{"formula": "NiGeS3", "sg": "Amm2", "xc": "r²SCAN+rVV10", "Vzz(Ni) [×10²¹ V/m²]": -15.1, "EFG asymmetry (Ni)": 0.02, "Ni quadrupolar coupling constant CQ (absolute value) [MHz]": 59.0, "highest ν_NQR(Ni) [MHz]": 29.5, "Vzz(Ge) [×10²¹ V/m²]": -1.45, "EFG asymmetry (Ge)": 0.61}
{"formula": "Mn3Fe3Ni", "sg": "R3m, No. 160", "case": "Cu_Fe center (next to 6 Fe, 5 Mn and 3 Ni), 1 in every 12 substituted", "xc": "PBEsol", "remark": "doubtful", "substitution energy [eV]": 0.52}
{"formula": "cubic cadmium telluride (110) grown on trigonal praseodymium oxysulfide (01-11)", "xc": "r²SCAN+rVV10 with HSE06 band edges", "remark": "4f levels left out", "valence band offset (CdTe relative to Pr2O2S) [eV]": 1.22, "conduction band offset (CdTe relative to Pr2O2S) [eV]": -1.36}
{"formula": "ScGaHfO5", "sg": "Pnma", "xc": "r²SCAN+rVV10", "volume per atom [Å³ per atom]": 11.1}
{"formula": "Li2BaSnS4(110)", "sg": "I-42m, No. 121", "xc": "r2SCAN", "specific surface energy [J m-2]": 0.56}
{"formula": "Pt7Ge2Sb", "sg": "I4/mmm, No. 139", "xc": "r2SCAN", "shear modulus [GPa]": 52.5, "modulus of elasticity in tension [GPa]": 145, "Poisson's ratio": 0.38, "D_calc [g/cm^3]": 16.3, "modulus of hydrostatic compression [GPa]": 198, "universal anisotropic index": 1.0}
{"formula": "MoRu2", "sg": "C2/m, No. 12", "xc": "OFR2", "volume per atom [Å³ per atom]": 14.1}
{"formula": "BiSF", "sg": "P3m1, No. 156", "case": "atomically thin sheet, thickness of 3 layers", "xc": "r²SCAN+D3(BJ)", "energy of cleavage [J m-2]": 0.62}
{"formula": "Li2PmSmSe4", "sg": "P2/m, No. 10", "xc": "r²SCAN shifted to the HSE06 gap", "index of refraction for 589 nm light polarized perpendicular to the bc-plane": 2.61, "index of refraction for b-polarized light (589 nm)": 2.76, "refractive index nc at 589 nm": 2.76}
{"formula": "InGeTaO6", "sg": "P-31c", "case": "electrons", "xc": "HSE06 + spin-orbit coupling", "highest power factor normalised by the relaxation time at 300 K [×10¹⁰ W/(m K² s)]": 9.0, "highest power factor normalised by the relaxation time at 600 K [×10¹⁰ W/(m K² s)]": 27, "highest power factor normalised by the relaxation time at 900 K [×10¹⁰ W/(m K² s)]": 41}
{"formula": "Ra2AgF6", "sg": "Cmce", "xc": "r2SCAN", "magnetic Curie temperature [K]": 18, "magnetic transition temperature from mean-field theory (MFT) [K]": 57, "TCW [K]": 57, "magnon bandwidth [meV]": 65}
{"formula": "BiInO3", "sg": "Pna21, No. 33", "case": "Va_In^{×} center, under indium-rich conditions", "xc": "r2SCAN", "E_f (unrelaxed) [eV]": 9.54}
{"formula": "PdTiO4", "sg": "I41md, No. 109", "xc": "r²SCAN shifted to the HSE06 gap", "refractive index in the long-wavelength limit": 2.82, "high-frequency dielectric constant": 7.96, "index of refraction n for 589 nm light": 3.12, "birefringence in the long-wavelength limit": 0.186, "Δn at 589 nm": 0.189, "direct optical absorption onset E_onset at 1 μm⁻¹ [eV]": 2.56}
{"formula": "ScNiRuIn", "sg": "Pmmm, No. 47", "xc": "r2SCAN", "bare plasma frequency ωpl [eV]": 2.88, "√⟨v_F²⟩ [×10⁵ m/s]": 5.26, "resistivity–mean free path product (ρλ) [×10⁻¹⁶ Ω m²]": 32.1, "lowest free-carrier plasma energy [eV]": 2.56, "Drude plasma energy (maximum over directions) [eV]": 3.35, "resistivity × MFP along the best axis [×10⁻¹⁶ Ω m²]": 24.6}
{"formula": "AlB3N3As", "sg": "R3m, No. 160", "xc": "optB88-vdW", "average DOS within approximately ±0.2 eV of the Fermi level [states/eV per atom]": 0.102}
{"formula": "ZnSe2O5", "sg": "C2/c, No. 15", "xc": "r2SCAN", "density-of-states mass of conduction electrons [m_e]": 1.8, "electron effective density of states (Nc) at 300 K [per cm³]": 5.9e+19, "energy separation to the next conduction band [eV]": 0.58, "effective mass of a hole (m*h) [m_e]": 2.3, "valence band DOS mass [m_e]": 3.8, "VB effective density of states at 300 K [per cm³]": 1.9e+20}
{"formula": "C10H14Cl2N8O3", "sg": "P-1", "xc": "r²SCAN+rVV10 shifted to the HSE06 gap", "refractive index in the long-wavelength limit": 1.72, "high-frequency dielectric constant": 2.94, "index of refraction n for 589 nm light": 1.75, "birefringence in the long-wavelength limit": 0.404, "Δn at 589 nm": 0.447, "Abbe number (νd)": 29}
{"formula": "AgCuO2", "sg": "C2/m, No. 12", "case": "Va_Cu center", "xc": "r²SCAN with HSE06 band edges", "charge-state transition level (1+/1−) referenced to the VBM [eV]": 0.41, "charge-state transition level (1+/1−) under the CBM [eV]": 0.48}
{"formula": "Rb2C6O4Br2·2H2O", "sg": "P21/c", "case": "(011) surface, ending in H over Rb", "xc": "r²SCAN+rVV10", "computed surface electronic gap [eV]": 1.13}
{"formula": "Ba3InP3", "sg": "Pnma", "case": "(101) surface, ending in Ba (out of Ba2P) over BaP (out of Ba2P) and P, from the bulk band edges", "xc": "r²SCAN+rVV10", "E_vac − E_CBM [eV]": 1.64}
{"formula": "6H-Ba3GdRu2O9", "xc": "r2SCAN", "electron effective mass m* [m_e]": 1.60}
{"formula": "a-C11Si89 (ρ = 2.490 g/cm³)", "xc": "r²SCAN+rVV10", "remark": "a learned potential made the glass", "modulus of elasticity in tension [GPa]": 133.686, "mean bond distance [angstrom]": 2.259, "formation energy relative to the pure elements [eV/atom]": 0.267, "pressure [GPa]": 0.590}
{"formula": "ZrNiSb", "sg": "Pnma, No. 62", "xc": "r2SCAN", "average Bader volume per Zr atom [Å3]": 15.3, "average Bader volume per Ni atom [Å3]": 14.7, "average Bader volume per Sb atom [Å3]": 23.4}
{"formula": "LaRh2Zn3", "sg": "P6/mmm, No. 191", "case": "-1% [1-100] uniaxial strain", "xc": "r2SCAN", "mean lateral strain ε_lat [%]": 0.357}